Simulation summary

r²SCAN+rVV10 with HSE06 band edges gives HfNI on HgI2 an electron barrier from the bottom layer into the top layer of 0.052 eV.
r²SCAN+rVV10 with HSE06 band edges gives Bi<sub>2</sub>Te<sub>3</sub>/GaSe bilayer an electron barrier from the bottom layer into the top layer of -1.64 eV.
r²SCAN+rVV10 with HSE06 band edges predicts that ZrS<sub>3</sub>/CdI<sub>2</sub> bilayer has an electron barrier from the bottom layer into the top layer of -1.07 eV.